## LaAl$_3$AmO$_7$ (space group P2$_1$, #4)
DFT-r2SCAN results
conduction-band effective mass: 0.58 m_0

## Mg8Ir2In (space group Cm)
DFT-r2SCAN results
DOS(E$_F$) (with SOC): 0.36 per eV per atom